DFT results

| compound | space group | functional | remark | result |
|---|---|---|---|---|
| SrCa2RhO6 | P21/c | r²SCAN | - | mean spins with what they induce (Rh) 3 μB |
| Cr<sub>2</sub>Ag<sub>5</sub>F<sub>12</sub> | C2/m | r²SCAN+U | - | mean spins with what they induce (Cr) 3 μB |
| CrVB<sub>4</sub> | P6/mmm | r²SCAN | - | mean spins with what they induce (Cr) 2.43 μB |
| TiAl<sub>2</sub>MnO<sub>6</sub> | R3 | r²SCAN+U | - | mean spins with what they induce (Mn) 5 μB |
| SnCoBiO<sub>5</sub> | C2/c | r²SCAN+U | - | mean spins with what they induce (Co) 4 μB |
| VTi<sub>5</sub>Sb<sub>2</sub> | P-4m2 | r²SCAN | With all its spins parallel, the crystal lies 36 meV per spin above this order in r2SCAN, which is far less than in the model. So its spins don't follow the model, and none of these values can be relied on | mean spins with what they induce (V) 3.06 μB |
| CsNaVTe3 | Cmcm | r²SCAN+rVV10 | - | mean spins with what they induce (V) 1 μB |
| MnBaSiSe<sub>4</sub> | P2<sub>1</sub>/m | r²SCAN+rVV10 | - | mean spins with what they induce (Mn) 5 μB |
| AgMnF4 | P21/c | r²SCAN+U | - | mean spins with what they induce (Mn) 4 μB |
| SnNiZnF<sub>6</sub> | P312 | r²SCAN+U | - | mean spins with what they induce (Ni) 2 μB |
| PdNiFrF<sub>5</sub> | Imma | r²SCAN+U | - | mean spins with what they induce (Ni) 2 μB |
| Mn2WO5 | C2/c | r²SCAN+U | - | mean spins with what they induce (Mn) 5 μB |
| Fe<sub>4</sub>NiMgO<sub>8</sub> | R3m | r²SCAN | - | mean spins with what they induce (Ni) 1.96 μB |
| CrBi<sub>2</sub>Na<sub>3</sub>Se<sub>6</sub> | C2/m | r²SCAN+rVV10 | - | mean spins with what they induce (Cr) 3 μB |
| Rh<sub>3</sub>EuC | Pm-3m | r²SCAN+U | - | mean spins with what they induce (Eu) 42.74 μB |
| FeBi<sub>3</sub>O<sub>6</sub> | Cmc2<sub>1</sub> | r²SCAN+U | - | mean spins with what they induce (Fe) 5 μB |
| CrMn<sub>2</sub>Ge | Fm-3m | r²SCAN | - | mean spins with what they induce (Mn) 3.78 μB; mean spins with what they induce (Cr) 3.59 μB |
| VNa<sub>3</sub>Br<sub>6</sub> | C2 | r²SCAN+U+rVV10 | - | mean spins with what they induce (V) 2 μB |
| TiIn<sub>3</sub>Mg<sub>2</sub>S<sub>8</sub> | R-3m | r²SCAN | - | mean spins with what they induce (Ti) 1 μB |
| Ca2MnO4 | Pbam | r²SCAN+U | - | mean spins with what they induce (Mn) 3 μB |
| PtNi<sub>4</sub>Ta | F-43m | r²SCAN | - | mean spins with what they induce (Ni) 0.21 μB |
| ZnPtTi | P6<sub>3</sub>/mmc | r²SCAN | The state that began with all its spins parallel has lost its moments, and lies 16 meV per spin above this order in r2SCAN, which is far more than parallel spins do in the model. So its spins don't follow the model, and none of these values can be relied on | mean spins with what they induce (Ti) 0.49 μB |
| HfAg<sub>4</sub>F<sub>10</sub> | I4/m | r²SCAN | - | mean spins with what they induce (Ag) 0.50 μB |
| PtGdSb | F-43m | r²SCAN | - | mean spins with what they induce (Gd) 7 μB |
| TiCr<sub>2</sub>Na<sub>3</sub>S<sub>6</sub> | C2/m | r²SCAN | - | mean spins with what they induce (Cr) 3 μB; mean spins with what they induce (Ti) 1 μB |
| GeV4S8 | I-4m2 | r²SCAN | The state that began with all its spins parallel has moments of quite other sizes, and lies 41 meV per spin above this order in r2SCAN, which is far more than in the model. So its spins don't follow the model, and none of these values can be relied on | mean spins with what they induce (V) 1.55 μB |
| Mn<sub>2</sub>CdPbF<sub>8</sub> | Cmmm | r²SCAN+U | - | mean spins with what they induce (Mn) 5 μB |
| Na2CaMnF6 | R3 | r²SCAN+U | - | mean spins with what they induce (Mn) 5 μB |
| NaVTcS3 | P-1 | r²SCAN | - | mean spins with what they induce (V) 1.98 μB; mean spins with what they induce (Tc) 0.30 μB |
| V<sub>2</sub>HfMnO<sub>6</sub> | P1 | r²SCAN | - | mean spins with what they induce (Mn) 4.88 μB |
| FrK2CoO2 | I4/mmm | r²SCAN | - | mean spins with what they induce (Co) 2 μB |
| IrZrBa<sub>2</sub>O<sub>6</sub> | Fm-3m | r²SCAN | - | mean spins with what they induce (Ir) 0.99 μB |